Simulation summary

Task: estimate the DFT (PBEsol) result for Ba4N2HCl (space group R-3m, no. 166).
Answer: unit-cell volume (hexagonal axes) 596.6 Å³ and number of atoms in the cell 24

Q: What does DFT (PBEsol) give for SnSi7C5Ge3 (space group Pm, no. 6)?
A: The unit-cell volume is 218.1 Å³ and the number of formula units Z is 1.

Task: estimate the WC result for Li4TiS4 (space group I-42m, no. 121).
Answer: unit-cell volume (Z = 2) 365.1 Å³

Q: What does DFT (PBE) give for TaNb6C7 (space group R-3m)?
A: The unit-cell volume (hexagonal axes, Z = 3) is 473.3 Å³.

Q: What does DFT (r2SCAN) give for MgGeP2 (space group I-42d)?
A: The unit-cell volume (16 atoms) is 352.8 Å³.

Q: What does SOGGA11 give for Be2SnGeP4 (space group I-4)?
A: The unit-cell volume is 296.3 Å³ and the number of atoms in the cell is 16.

Q: What does hybrid DFT (HSE06) give for zinc-blende MgS?
A: The unit-cell volume is 181.6 Å³ and the number of atoms in the cell is 8.

Task: estimate the DFT (r2SCAN) result for PbGe2Cl6 (space group C2/m, no. 12).
Answer: unit-cell volume (Z = 2) 624.5 Å³ and volume per atom 34.70 Å³

Task: estimate the PET-OMat-S (machine-learned potential) result for Cu3Ag3Sn2In2 (space group Pm, no. 6).
Answer: unit-cell volume (Z = 1) 193.2 Å³

Task: estimate the PW91+U result for KMnI3 (space group P63/mmc).
Answer: unit-cell volume (10 atoms) 410.0 Å³

Q: What does DFT (PBEsol) give for Hf3CN (space group R-3)?
A: The unit-cell volume (hexagonal axes, 30 atoms) is 418.3 Å³.

Q: What does vdW-DF3-opt2 give for BaLa2In2Se7 (space group Pbam, no. 55)?
A: The unit-cell volume is 655.9 Å³, the number of formula units Z is 2 and the volume per atom is 27.33 Å³.

Q: What does DFT (PBE) give for Sc2TiGeO7 (space group Cmc2_1, no. 36)?
A: The unit-cell volume is 494.9 Å³ and the number of atoms in the cell is 44.

Q: What does DFT (r2SCAN) give for TiOF (space group P4_12_12, no. 92)?
A: The unit-cell volume (Z = 4) is 137.6 Å³.

Task: estimate the OFR2 result for NbSi2 (space group Cmcm, no. 63).
Answer: unit-cell volume 178.6 Å³ and number of formula units Z 4

Task: estimate the vdW-DF-cx result for HfInZn (space group P4/nmm, no. 129).
Answer: unit-cell volume 121.2 Å³ and number of atoms in the cell 6

Q: What does DFT (r2SCAN) give for YNiAl4Sn2 (space group R-3m, no. 166)?
A: The unit-cell volume (hexagonal axes) is 503.5 Å³, the number of atoms in the cell is 24 and the volume per atom is 20.98 Å³.

Q: What does MACE-MPA-0 (machine-learned potential) give for Cd2Ta2O7 (space group C2/m, no. 12)?
A: The unit-cell volume (22 atoms) is 357.8 Å³ and the volume per atom is 16.26 Å³.

Q: What does GFN1-xTB (tight binding) give for ordered Bi2Se0.75Te0.25 (space group P3m1, no. 156) (remark: doubtful: it relaxed to a cell whose proportions differ from the given one's by over 8%)?
A: The unit-cell volume (12 atoms) is 350.4 Å³.

Task: estimate the DFT (PBEsol) result for FePtP6 (space group C2/m, no. 12).
Answer: unit-cell volume (32 atoms) 485.6 Å³

Q: What does r²SCAN+rVV10 give for TiIr2O7 (space group P2_1/c, no. 14)?
A: The unit-cell volume is 835.2 Å³, the number of formula units Z is 8 and the volume per atom is 10.44 Å³.

Task: estimate the DFT (PBEsol) result for CaGeN2 (space group R-3m, no. 166).
Answer: unit-cell volume (hexagonal axes, Z = 3) 206.8 Å³

Q: What does r²SCAN+rVV10 give for Rb2PdI5Br (space group Fmm2, no. 42)?
A: The unit-cell volume (Z = 4) is 1338 Å³.

Task: estimate the DFT (r2SCAN) result for CsHg (space group P-1).
Answer: unit-cell volume 390.4 Å³, number of formula units Z 4 and volume per atom 48.81 Å³